Cu3Li2 (space group P-1)
functional: DFT (r2SCAN)
ρ: 5.16 g/cm3
formation energy with respect to competing phases: 16 meV atom⁻¹
cohesive energy (E_coh): 2.99 eV/atom
density of states at the Fermi energy: 0.30 per eV per atom

Nb2TiO3 (space group P4/mmm)
functional: r²SCAN+U
ρ: 6.45 g/cm3
formation energy with respect to competing phases: 60 meV atom⁻¹
density of states at the Fermi energy: 0.20 per eV per atom

Ti9ScN9 (space group P-1)
functional: DFT (r2SCAN)
ρ: 5.19 g/cm3
formation energy with respect to competing phases: 18 meV atom⁻¹
cohesive energy (E_coh): 6.60 eV/atom
density of states at the Fermi energy: 0.40 per eV per atom

melt-quenched amorphous (SnO2)0.851(In2O3)0.149
functional: r²SCAN+rVV10
remark: a learned potential made the glass
mass density: 6.732 g/cm3
Young's modulus (Y): 129.873 GPa
average cation coordination number: 5.871
mean nearest-neighbour bond distance: 2.092 Å
energy of formation from the elements: -1.759 eV/atom

GaNiCoNb (space group F-43m)
functional: DFT (r2SCAN)
ρ: 8.84 g/cm3

SnZr8 (space group I4/mmm)
functional: DFT (r2SCAN)
ρ: 6.83 g/cm3
formation energy with respect to competing phases: 33 meV atom⁻¹
cohesive energy (E_coh): 5.57 eV/atom
density of states at the Fermi energy: 0.99 per eV per atom

ordered Mg0.2Zn0.8O (space group P3m1)
functional: DFT (r2SCAN)
ρ: 5.13 g/cm3
formation energy with respect to competing phases: 22 meV atom⁻¹
cohesive energy (E_coh): 4.04 eV/atom

Cs2KGaF6 (space group Fm-3m)
functional: hybrid DFT (HSE06)
ρ: 4.357 g/cm3
average nearest-neighbour interatomic distance: 2.248 Å
lattice parameter along the a axis: 9.065 Å
mean Cs-site bond distance (CN = 12): 3.224 Å

melt-quenched amorphous (HfO2)0.864(Sc2O3)0.08(Ta2O5)0.057
functional: r²SCAN+rVV10
remark: a learned potential made the glass
mass density: 8.659 g/cm3
Young's modulus (Y): 149.914 GPa
average cation coordination number: 6.313
mean nearest-neighbour bond distance: 2.094 Å
energy of formation from the elements: -3.666 eV/atom

TlPd5 (space group Pmm2)
functional: DFT (r2SCAN)
ρ: 12.71 g/cm3
formation energy with respect to competing phases: 36 meV atom⁻¹
cohesive energy (E_coh): 3.89 eV/atom
density of states at the Fermi energy: 0.94 per eV per atom

SnOHBr (space group I-4)
functional: r²SCAN+rVV10
ρ: 4.53 g/cm3
formation energy with respect to competing phases: 27 meV atom⁻¹
cohesive energy (E_coh): 3.59 eV/atom

GeSe2 (space group Ibam)
functional: r²SCAN+rVV10
ρ: 4.40 g/cm3
cohesive energy (E_coh): 3.42 eV/atom
experimental value: GeSe2 (layered, α-GeS2 type, P21/c): density 4.39 g/cm³; GeSe2 (phase not stated): cohesive energy 3.14 eV per atom (heats of formation)

In2NiY (space group Cmcm)
functional: DFT (r2SCAN)
ρ: 7.60 g/cm3
formation energy with respect to competing phases: -24 meV atom⁻¹
cohesive energy (E_coh): 3.92 eV/atom
density of states at the Fermi energy: 0.41 per eV per atom

melt-quenched amorphous (Al2O3)0.538(ZrO2)0.185(BaO)0.169(SiO2)0.108
functional: r²SCAN+rVV10
remark: a learned potential made the glass
mass density: 3.67 g/cm3

AuLa2As2O (space group C2/m)
functional: DFT (r2SCAN)
remark: elastically unstable
ρ: 7.90 g/cm3

melt-quenched amorphous Y0.69Si0.18La0.13O1.06N0.353
functional: r²SCAN+rVV10
remark: a learned potential made the glass
mass density: 5.006 g/cm3
Young's modulus (Y): 100.634 GPa
average cation coordination number: 5.694
mean nearest-neighbour bond distance: 2.260 Å
energy of formation from the elements: -3.116 eV/atom

amorphous Hf76Zr11Si7Ti6 oxide
functional: r²SCAN+rVV10
remark: a learned potential made the glass
mass density: 8.330 g/cm3
Young's modulus (Y): 149.959 GPa
average cation coordination number: 6.302
mean nearest-neighbour bond distance: 2.084 Å
energy of formation from the elements: -3.645 eV/atom

Nb8BeCa7F48 (space group P1)
functional: DFT (r2SCAN)
ρ: 3.10 g/cm3
formation energy with respect to competing phases: 51 meV atom⁻¹
cohesive energy (E_coh): 5.32 eV/atom

Au2BaGeS4 (space group I222)
functional: r²SCAN+rVV10
ρ: 6.17 g/cm3
formation energy with respect to competing phases: 16 meV atom⁻¹
cohesive energy (E_coh): 4.14 eV/atom

B2 PdMn (space group Pm-3m), +2% biaxial strain in the (110) plane
functional: DFT (r2SCAN)
remark: not the ground state
ρ: 8.743 g/cm3
average nearest-neighbour interatomic distance: 2.674 Å
minimum distance from Pd to its nearest neighbors: 2.674 Å
largest Pd–ligand distance in the first coordination shell: 2.748 Å
out-of-plane strain normal to (110): -2.136 %

TcSi3 (space group C2/c)
functional: DFT (r2SCAN)
ρ: 5.27 g/cm3
cohesive energy (E_coh): 5.26 eV/atom
density of states at the Fermi energy: 0.342 per eV per atom

Re7U4Si6 (space group Im-3m)
functional: DFT (r2SCAN)
ρ: 14.48 g/cm3
formation energy with respect to competing phases: -51 meV atom⁻¹
cohesive energy (E_coh): 6.52 eV/atom
density of states at the Fermi energy: 0.51 per eV per atom

Ta5Al (space group C2/m)
functional: DFT (r2SCAN)
ρ: 14.52 g/cm3
average nearest-neighbour interatomic distance: 2.842 Å
lattice parameter along the a axis: 10.35 Å
lattice parameter b: 3.480 Å
cell parameter along the c axis: 6.188 Å
∠(a, c) of the conventional cell: 107.1 deg

melt-quenched amorphous Zr31Cu27Mo26N16 (at.%)
functional: DFT (r2SCAN)
remark: a learned potential made the glass
mass density: 7.876 g/cm3
energy of formation from the elements: -0.324 eV/atom

PtF2 (space group P42/mnm)
functional: DFT (r2SCAN)
remark: doubtful: a missing or small moment may come from starting with too little spin, or none
ρ: 9.244 g/cm3
average nearest-neighbour interatomic distance: 2.034 Å
lattice parameter along the a axis: 4.676 Å
cell parameter along the c axis: 3.829 Å
mean Pt-site bond distance (CN = 6): 2.211 Å

melt-quenched amorphous Si0.5Al0.35Sr0.15O1.413N0.175
functional: r²SCAN+rVV10
remark: a learned potential made the glass
mass density: 2.94 g/cm3

melt-quenched amorphous (SiO2)0.467(Al2O3)0.198(SrO)0.335
functional: r²SCAN+rVV10
remark: a learned potential made the glass
mass density: 3.149 g/cm3
Young's modulus (Y): 73.311 GPa
average cation coordination number: 4.844
mean nearest-neighbour bond distance: 2.049 Å
energy of formation from the elements: -3.191 eV/atom

CoSi2Bi (space group P-1)
functional: r²SCAN+rVV10
ρ: 7.25 g/cm3
formation energy with respect to competing phases: 45 meV atom⁻¹
cohesive energy (E_coh): 4.56 eV/atom
density of states at the Fermi energy: 0.25 per eV per atom

Na3PO4 (space group Pmn21)
functional: DFT (r2SCAN)
ρ: 2.53 g/cm3
formation energy with respect to competing phases: 14 meV atom⁻¹
cohesive energy (E_coh): 4.60 eV/atom
experimental value: Na3PO4 (P-421c): cohesive energy 3550.7 kJ/mol, or 4.6 eV per atom (enthalpy of atomisation at 298 K)

YSm2Cd (space group P4mm)
functional: DFT-PBEsol
ρ: 6.918 g/cm3
average nearest-neighbour interatomic distance: 3.298 Å
lattice parameter along the a axis: 3.702 Å
cell parameter along the c axis: 8.795 Å
mean Cd-site bond distance (CN = 12): 3.379 Å

melt-quenched amorphous (HfO2)0.817(Ta2O5)0.183
functional: r²SCAN+rVV10
remark: a learned potential made the glass
mass density: 9.13 g/cm3

Ca2MnTaO6 (space group P21/m)
functional: r²SCAN+U
ρ: 5.80 g/cm3
formation energy with respect to competing phases: 13 meV atom⁻¹
experimental value: CaMn0.5Ta0.5O3 (alloy, orthorhombic perovskite, Pnma): density 5.811 g/cm³ (X-ray density)